Calculated properties

Calculations on FeCoB2 (P2_1/m) with PBEsol (remark: other calculations of this phase find no net moment) yield a magnetic moment of 1.02 μB/formula unit.
Calculations on Nb2CoSb (P2_1/m) with HSE06 (remark: another spin order may be lower) yield a total spin moment per formula unit of 2.02 μB.